r²SCAN+rVV10 predicts that C10H8Cu2N8 (space group P2_1/c) has an energy above hull of 318 meV/atom, a cohesive energy of 4.93 eV/atom and a density of 2.17 g/cm³.